When AuMn3Pt12 [P4/mmm] is calculated with DFT-r2SCAN, the modulus of the Mn atomic spin moment with SO coupling is 4.05 μB.
When wurtzite InAs [P63mc] (+0.8% uniaxial strain along [0001]) is calculated with vdW-DF2, the energy difference ΔE with respect to the unstrained lattice is 0.422 meV/atom and the tension-positive uniaxial stress is 0.573 GPa.
When hexagonal Re(10-11) on an α-SeO2(100) substrate is calculated with r2SCAN+rVV10, the minimum atom–atom distance between film and substrate is 1.90 angstrom and the interface dipole (ID) is -0.99 eV.
When As6Cd3Si [Pnn2] is calculated with r2SCAN+rVV10, the cell volume per atom is 26 Å³/atom.
We ran r2SCAN+U on Ag2F6Mn [P-3] and found that its F_vib(50 K) is 46 meV/atom, its F_vib(100 K) is 42 meV/atom, its F_vib(200 K) is 24 meV/atom, its F_vib(298 K) is -2 meV/atom, its F_vib(600 K) is -123 meV/atom and its F_vib(1000 K) is -341 meV/atom.
We ran r2SCAN shifted to the HSE06 gap on CGeNaO7P [P21/m] and found that its energy at which direct absorption first reaches 1 per micrometre is 6.88 eV, its computed onset energy in excess of the band gap E_g is 0.50 eV, its energy at which direct absorption first reaches 10 per micrometre is 7.82 eV, its absorption coefficient at 589 nm from direct transitions is 0.00 per μm and its ideal solar cell efficiency for a 0.5 μm thick absorber with direct absorption only is 0.0 %.
We ran r2SCAN with HSE06 band edges on an indium antisite on the sulfur site in calcium indium sulfide (CaIn2S4) [Cccm] (crystallographic site 8l, atomic coordinates 0.21, 0.93, 0) (remark: further charges may be stable) and found that its trap level E_t − E_v (+/3+) is 1.19 eV, its trap depth E_c − E_t (+/3+) is 1.92 eV, its trap level E_t − E_v (0/+) is 2.07 eV, its donor ionization energy (0/+) is 1.04 eV, its acceptor ionization energy (-/0) is 2.50 eV and its trap depth E_c − E_t (-/0) is 0.61 eV.
We ran DFT-PBEsol on GaAl3P4 [P3m1] (on the lattice of GaAl3As4) and found that its lowest zone-centre optic mode frequency (negative when imaginary) is 74.71 cm⁻¹, its mean clamped-ion dielectric constant is 9.317 and its direction-averaged n(0) is 3.052.